Calculated properties

Formula, Space group, Theory, Remark, Result
F-43m ZnS(100) with a P63/mmc Lu(10-10) overlayer, -, r2SCAN+rVV10, this method failed a lab check: work of separation, work of separation 2.82 J/m²
KAgOsBr6, P312, r2SCAN+rVV10 shifted to the HSE06 gap, -, refractive index at 589 nm (across c) 1.35; refractive index at 589 nm (along c) 2.02
CaLaPtAg, Amm2, DFT (r2SCAN), -, energy of formation -0.75 eV per atom
CuBiSF2, Cmcm, N12-SX, -, calculated band gap 3.10 eV